Calculated properties

Within AM05, Au4In7Pd (P-43m, #215) is found to have a unit cell volume (12 atoms) of 269.4 Å³.
CoGa2Te6V (P3m1, #156) was studied in r²SCAN+rVV10, where its unit cell volume (10 atoms) equals 265.3 Å³.
AlInScTi (I4/mmm, #139) was studied in DFT-PBEsol, where its unit cell volume equals 298.6 Å³, its number of atoms in the cell equals 16 and its volume per atom equals 18.66 Å³.
Within DFT-r2SCAN, Ac2O3 (actinium(III) oxide) (Pnma, #62) is found to have a unit cell volume (20 atoms) of 355.4 Å³ and a volume per atom of 17.77 Å³.
Within DFT-r2SCAN, hexagonal tungsten carbide is found to have a unit cell volume of 20.84 Å³, a number of formula units Z of 1 and a volume per atom of 10.42 Å³.
Within WC, rocksalt niobium monocarbide is found to have a unit cell volume (Z = 4) of 88.73 Å³.
Within DFT (LDA), Pt3V2 (I4/mmm, #139) is found to have a unit cell volume (10 atoms) of 138.1 Å³.
Within MACE-MPA-0+D3(BJ) (machine-learned potential), GeMg2O6Si (R3, #146) is found to have a unit cell volume (hexagonal axes) of 280.1 Å³ and a number of formula units Z of 3.
Bi2BrLaO4 (P4/mmm, #123) was studied in DFT-r2SCAN, where its unit cell volume (Z = 1) equals 148.5 Å³ and its volume per atom equals 18.56 Å³.
Within DFT-PBEsol, Ag2Nb2N3F3 (C2) is found to have a unit cell volume (20 atoms) of 254.8 Å³.
Within AM05, Ag3Cu3In2 (Pmm2, #25) is found to have a unit cell volume of 128.4 Å³ and a number of formula units Z of 1.
AgS2Sc (P3m1, #156) was studied in DFT-PBEsol, where its unit cell volume equals 80.21 Å³ and its number of atoms in the cell equals 4.
Within DFT-PBEsol, zincblende indium(III) phosphide (F-43m, #216) is found to have a unit cell volume of 203.5 Å³ and a number of atoms in the cell of 8.
Within EAM (force field), Fe8Co2Pd4CuNi (I4/mmm) is found to have a unit cell volume (32 atoms) of 401.5 Å³ and a volume per atom of 12.55 Å³.
Within PET-MAD-S 1.6 (machine-learned potential), K2LiS4V (Fddd, #70) is found to have a unit cell volume (Z = 8) of 1645 Å³.
CsPO3 (cesium metaphosphate) (C2221, #20) was studied in DFT-r2SCAN, where its unit cell volume equals 385.2 Å³ and its number of atoms in the cell equals 20.